[HSE] CaSi2O5 (space group P-1), interstitial Si (remark: further charges may be stable): transition level above valence band (+4/+2) = 3.15 eV, transition level below conduction band (+4/+2) = 3.79 eV, transition level above valence band (+2/+1) = 4.03 eV, transition level below conduction band (+2/+1) = 2.91 eV, transition level above valence band (+1/0) = 4.26 eV, transition level below conduction band (+1/0) = 2.67 eV
[r²SCAN] monoclinic Rh6TaZr5 (space group C2/m, no. 12): nearest neighbours (Ta–Rh) = 2.65 Å, nearest neighbours (Zr–Rh) = 2.70 Å
[r²SCAN + spin-orbit coupling] rhombohedral Ir3ScSi7 (space group R-3c, no. 167) (remark: The undoped crystal's own electrons and holes change the coefficient by 10 μV/K or more up to 10²⁰ per cm³ at 300 K, up to 10²⁰ at 600 K and up to 10²⁰ at 900 K, and the second set's often at heavier doping and lower temperature too. Those values, of which some even have their sign reversed, hang on the overlap, and on giving electrons and holes the same relaxation time. HSE06 gives these bands no gap): undoped conductivity over relaxation time (a, 300 K) = 12 ×10¹⁸ per Ω m s, undoped conductivity over relaxation time (a, 600 K) = 15 ×10¹⁸ per Ω m s, undoped conductivity over relaxation time (a, 900 K) = 18 ×10¹⁸ per Ω m s, undoped conductivity over relaxation time (c, 300 K) = 9.7 ×10¹⁸ per Ω m s, undoped conductivity over relaxation time (c, 600 K) = 11 ×10¹⁸ per Ω m s, undoped conductivity over relaxation time (c, 900 K) = 13 ×10¹⁸ per Ω m s
[r²SCAN] Cu2ZnSiSe3S (space group Cm): strongest Raman line = 263 cm-1, strongest Raman line percent of area = 39, strongest Raman line efficiency = 4000 ×10⁻⁹ per cm per sr, total Raman efficiency = 10000 ×10⁻⁹ per cm per sr, mean electronic permittivity = 7.90
[r²SCAN+rVV10 shifted to the HSE06 gap] triclinic Au2BaSSe3Si (space group P1, no. 1): refractive index at long wavelengths = 2.61, electronic permittivity = 6.82, refractive index at 589 nm = 2.84, birefringence at long wavelengths = 0.180, birefringence at 589 nm = 0.215, onset of direct absorption at 1 per μm = 2.58 eV
[r²SCAN with HSE06 band edges] monoclinic NOS2Y3 (space group C2/m, no. 12), Zr replacing Y, 4i site at (0.39, 0, 0.06), under the growth conditions most favorable for the defect (remark: further charges may be stable): formation energy with Fermi level in mid gap = -0.20 eV
[r²SCAN] trigonal Al3Be8Tc (space group P3m1, no. 156): colour CIELAB (L*) = 79, colour CIELAB (a*) = -3, colour CIELAB (b*) = -2, colour CIELAB (C*) = 4
[r²SCAN] tetragonal HoSiTi (space group P4/nmm, no. 129): percent change of axes for 1 percent of volume (a) = 0.33, percent change of axes for 1 percent of volume (c) = 0.34
[r²SCAN] V12Zn3Ga (space group Pmmm): electrons per atom (filled shells, V 3d) = 4.0, band centre from the Fermi level (filled shells, V 3d) = -1.52 eV, electrons per atom (filled shells, Zn 3d) = 9.9, band centre from the Fermi level (filled shells, Zn 3d) = -7.31 eV, electrons per atom (filled shells, Ga 4s) = 1.2, band centre from the Fermi level (filled shells, Ga 4s) = -7.37 eV
[r²SCAN with HSE06 band edges] CdZn4Se5 (space group I-4m2), Se on Cd's site: transition level above valence band (-1/-2) = 1.72 eV, transition level below conduction band (-1/-2) = 0.39 eV
[HSE06 + spin-orbit coupling] orthorhombic InP3Si (space group Pnma, no. 62): undoped Seebeck coefficient (c, 300 K) = 476 μV/K, undoped Seebeck coefficient (c, 600 K) = 272 μV/K, undoped Seebeck coefficient (c, 900 K) = 205 μV/K
[r²SCAN+rVV10] FeBSe3 (space group Cc): volume = 19.3 Å³ per atom
[r²SCAN] tetragonal Ir3MgSb4Sr2 (space group P-4m2, no. 115): plasma frequency = 4.10 eV, rms Fermi velocity = 5.62 ×10⁵ m/s, resistivity times mean free path = 17.3 ×10⁻¹⁶ Ω m², lowest plasma frequency = 3.19 eV, highest plasma frequency = 4.48 eV, resistivity times mean free path along best axis = 14.6 ×10⁻¹⁶ Ω m²
[r²SCAN] wurtzite AlN (space group P63mc), C on N's site next to Zn on Al's site: binding energy (positive if they attract) (C_N(0) + Zn_Al(0) → C_N–Zn_Al(0)) = 1.03 eV, binding energy (positive if they attract) (C_N(0) + Zn_Al(-1) → C_N–Zn_Al(-1)) = 0.58 eV, binding energy (positive if they attract) (C_N(-1) + Zn_Al(-1) → C_N–Zn_Al(-2)) = -0.68 eV
[r²SCAN+SOC] Ti2AlSi2 (space group Immm): volume = 14.9 Å³ per atom
[r²SCAN+SOC] tetragonal BaIr8P4 (space group I4/m, no. 87): calculated band gap = 0.00 eV